First-principles data

[r²SCAN] Nb₂O₅ (niobia) (No. 2), Ni at the Nb position (Ni_{Nb}), 1 in every 8 substituted: net μ_spin per cell = 3 μ_B, maximum local spin moment = 1.164 μ_B